Computed values

Bi4Te3Se3 (R3m), Cl_Se defect | a hydrogen-like model (on r²SCAN+rVV10's band mass) (remark: a hydrogen-like estimate) | deepest defect transition level measured from the nearer of the VBM and CBM (HSE06) 0.00 eV | HSE06 chlorine donor ionization energy 0.00 eV